Calculations on MgSiO3 (space group Pna21) with DFT-r2SCAN yield a mean Bader charge on magnesium atoms of 1.77 e, a mean Bader charge on silicon atoms of 3.32 e and a mean Bader charge on oxygen atoms of -1.70 e.
Calculations on Cd0.625Mg0.375S0.75Te0.25/InAs0.5P0.5 (substrate: InP(110)) with HSE06+SOC (remark: this method failed a lab check: barrier for electrons) yield a conduction-band offset (InAs0.5P0.5 minus Cd0.625Mg0.375S0.75Te0.25) of -0.296 eV.
Calculations on CoSbP (space group P21/c) with DFT-r2SCAN yield a second-order elastic constant C44 of 95.5 GPa, a second-order elastic constant C55 of 85.0 GPa, a second-order elastic constant C66 of 122 GPa, a second-order elastic constant C15 of 16.2 GPa, a second-order elastic constant C25 of -15.8 GPa and a second-order elastic constant C35 of -37.8 GPa.
With DFT-r2SCAN, we obtain for Y7Ge (space group C2/m) (remark: the magnetic order is undecided) a maximum on-site magnetic moment of 0.31 Bohr magnetons, a magnetisation μ_0M of 0.00 T and a magnitude of the spin polarisation of the Fermi-level density of states of 0.00 %.
Calculations on the (10-14) facet of SrNi(SeO4)2 (space group R-3) (top layer O, then O and O) with r2SCAN+U yield a surface energy σ of 0.34 J m-2.
With DFT-r2SCAN, we obtain for In2AlGaTe2Se2 (space group P1) a ΔH_f of -0.54 eV atom⁻¹.
With r2SCAN+U, we obtain for NiCoO3 (space group P-1) a magnitude of e²qQ/h at the Co site of 153 MHz and a highest NQR transition frequency for Co of 32.8 MHz.
Calculations on the barium platinum fluoride BaPtF (space group R-3m) with r2SCAN+SOC (remark: The undoped crystal's own electrons and holes change the coefficient by 10 μV/K or more up to 10¹⁹ per cm³ at 600 K and up to 10²⁰ at 900 K, and the second set's often at heavier doping and lower temperature too. Those values, of which some even have their sign reversed, hang on the gap, and on giving electrons and holes the same relaxation time. r2SCAN usually makes a gap too narrow. HSE06 gives these bands a gap of 0.75 eV) yield an intrinsic S at room temperature of -601 μV/K, an intrinsic S at 600 K of -292 μV/K and an intrinsic S at 900 K of -206 μV/K.
Calculations on the cesium rubidium fluoride CsRb2F3 (space group Immm) with DFT-r2SCAN yield a convex hull distance ΔE_hull of 8 meV atom⁻¹, a cohesive energy of 3.66 eV atom⁻¹ and a density of 4.16 g/cc.
With DFT-r2SCAN, we obtain for the 119Sn Mössbauer spectrum of Ti-Nb-Sn compound Ti5NbSn2 (space group P-4m2) a tin isomer shift referenced to SnO2 or CaSnO3 of 1.48 mm/s, a quadrupole splitting ΔE_Q of Sn of 0.16 mm/s, an EFG tensor eigenvalue V_zz for Sn of -1.78 ×10²¹ V/m² and a tin electric field gradient (EFG) asymmetry parameter of 0.57.
With r2SCAN+U, we obtain for the calcium zinc vanadium oxide Ca5Zn4V6O24 (space group I4_122) (temperature: 300) a maximum directional κ_L at room temperature from the r2SCAN+U phonon Boltzmann transport equation of 2.35 W/m·K, an average lattice thermal conductivity of the isotopically pure crystal at room temperature (BTE, r2SCAN+U) of 2.21 W/m·K, a four-phonon contribution to the total scattering rate of heat-carrying phonons at room temperature (BTE, r2SCAN+U) of 5.3 %, a Λ_50 (r2SCAN+U phonon BTE, 300 K) of 30.7 nm, a lattice thermal conductivity along the a axis at room temperature from the Boltzmann transport equation with r2SCAN+U of 2.35 W/m·K and a b-axis lattice thermal conductivity κ_l at room temperature from Boltzmann transport theory at the r²SCAN+U level of 2.35 W/m·K.
With DFT-r2SCAN, we obtain for GdScO3 (space group P63/mmc) a m_n* parallel to the (001) plane of 0.64 m_0.